According to HSE06 hybrid DFT, a F-on-O antisite in F$_{2}$O$_{3}$Te$_{2}$ (P-1) (site 2i at 0.14 0.68 0.07) (remark: further charges may be stable) has a transition level above valence band (+1/-1) of 3.46 eV and a transition level below conduction band (+1/-1) of 1.20 eV.
According to HSE06 hybrid DFT, the complex formed by a substitutional S dopant and the Ni interstitial in diamond cubic silicon (remark: S_Si–Ni_i(-1) has rearranged away from the named sites) has a transition level above valence band (0/-1) of 0.99 eV and a transition level below conduction band (0/-1) of 0.16 eV.
At the DD-RSH-CAM level, a Bi-on-Nd antisite in Bi$_{2}$INdO$_{4}$ (P4/mmm) (remark: further charges may be stable; 4f levels left out) shows a transition level above valence band (+2/0) of 0.10 eV and a transition level below conduction band (+2/0) of 2.35 eV.
At the HSE06 hybrid DFT level, an Er vacancy defect in Er$_{2}$HfS$_{5}$ (Pnma) (remark: 4f levels left out) shows a transition level above valence band (+1/-1) of 0.70 eV, a transition level below conduction band (+1/-1) of 1.37 eV, a transition level above valence band (-1/-3) of 0.88 eV and a transition level below conduction band (-1/-3) of 1.19 eV.
According to HSE06 hybrid DFT, a Sc-for-Hf substitution in hafnium(IV) nitride (Hf$_{3}$N$_{4}$) (C2/m) (site 4i at 0.23 0 0.73) has a transition level above valence band (0/-1) of 0.00 eV and a transition level below conduction band (0/-1) of 1.89 eV.
According to DD-RSH-CAM, O vacancy in xenotime YPO4 (I41/amd) (remark: further charges may be stable) has a transition level above valence band (+2/0) of 4.54 eV, a transition level below conduction band (+2/0) of 5.50 eV, a transition level above valence band (0/-1) of 8.47 eV and a transition level below conduction band (0/-1) of 1.57 eV.
According to r²SCAN with HSE06 band edges, the Ta self-interstitial in N$_{3}$TaZn$_{2}$ (Cmc2$_{1}$) (remark: further charges may be stable) has a transition level above valence band (+2/+1) of 2.51 eV and a transition level below conduction band (+2/+1) of 0.98 eV.
According to HSE06 hybrid DFT, a N-for-O substitution in triclinic silver dimolybdate (site 2i at 0.14 0.75 0.84) has a transition level above valence band (+3/+2) of 0.15 eV and a transition level below conduction band (+3/+2) of 2.94 eV.
According to HSE06 hybrid DFT, a Pr-for-Zn substitution in trirutile zinc antimonate (remark: 4f levels left out) has a transition level above valence band (+1/0) of 2.74 eV and a transition level below conduction band (+1/0) of 0.03 eV.
At the DD-RSH-CAM level, a Sr-on-Sc antisite in strontium scandate (SrSc$_{2}$O$_{4}$) (Pnma) (site 4c at 0.07 0.25 0.39) (remark: further charges may be stable) shows a transition level above valence band (0/-1) of 1.68 eV and a transition level below conduction band (0/-1) of 4.85 eV.
At the r²SCAN with HSE06 band edges level, a Cl-for-O substitution in Bi$_{3}$O$_{6}$Sc (R-3) (site 18f at 0.05 0.2 0.39) shows a transition level above valence band (+1/-1) of 2.56 eV and a transition level below conduction band (+1/-1) of 0.90 eV.
According to HSE06 hybrid DFT, the Li interstitial in B1 barium telluride has a transition level above valence band (+1/0) of 2.26 eV and a transition level below conduction band (+1/0) of 0.04 eV.
According to HSE06 hybrid DFT, a Sn-for-As substitution in AsCsSe$_{2}$ (Pbca) (remark: further charges may be stable) has a transition level above valence band (0/-1) of 0.72 eV and a transition level below conduction band (0/-1) of 1.28 eV.
At the HSE06 hybrid DFT level, a N-for-O substitution in AlO$_{4}$W (C2/m) (site 4i at 0.39 0 0.22) shows a transition level above valence band (+1/0) of 1.22 eV, a transition level below conduction band (+1/0) of 1.12 eV, a transition level above valence band (0/-1) of 1.37 eV and a transition level below conduction band (0/-1) of 0.97 eV.
At the HSE06 hybrid DFT level, an In vacancy defect in As$_{2}$InK$_{2}$Li (Cmce) shows a transition level above valence band (+3/+2) of 0.08 eV, a transition level below conduction band (+3/+2) of 1.34 eV, a transition level above valence band (+2/+1) of 0.28 eV and a transition level below conduction band (+2/+1) of 1.14 eV.
According to HSE06 hybrid DFT, the complex formed by a Sc-for-Si substitution and a Ti-for-Si substitution in 4H-silicon carbide (P6$_{3}$mc) (remark: at or just beyond a band edge in HSE06) has a transition level above valence band (+1/0) of -0.10 eV and a transition level below conduction band (+1/0) of 3.24 eV.